1. amorphous Si4O5N2, Os on Si's site, mean over sites: DFT-HSE06 (remark: this method missed its lab check in oxides; a learned potential made the glass; HSE06 spreads holes too much in silica) ε_vert(+2→+1) − E_VBM 0.93 eV, +2 → +1 charge transition level below the conduction band bottom, atoms fixed in the relaxed structure of charge state +2 4.66 eV, ε_vert(+1→0) − E_VBM 2.45 eV, +1 → 0 charge transition level below the conduction band bottom, atoms fixed in the relaxed structure of charge state +1 3.01 eV, ε_vert(0→+1) − E_VBM 0.42 eV, 0 → +1 charge transition level below the conduction band bottom, atoms fixed in the relaxed structure of charge state 0 5.03 eV
2. Sc4Ru5Ga in P4/mmm, #123: DFT-r2SCAN resistivity × MFP, worst axis 13.8 ×10⁻¹⁶ Ω m²